DFT results

DFT-PBEsol gives HfNiGe2 (P4/nmm) an elastic constant C33 of 201.1 GPa, an elastic constant C44 of 97.83 GPa, a Poisson's ratio (Hill average) of 0.268, a longitudinal speed of sound in a polycrystal of 4.836 km/s, a transverse speed of sound in a polycrystal of 2.722 km/s and an elastic Debye temperature of 361.7 K.